Formula; Space group; Case; Theory; Index of refraction at λ = 589 nm (if hν is below the direct bandgap); Δn at 589 nm (for hν < direct Eg)
aluminum monophosphide; Pbca; gap: HSE06, wavelength: 589, thickness: 500; r²SCAN with independent particles and HSE06's gap, at 589 nm; 2.87; 0.049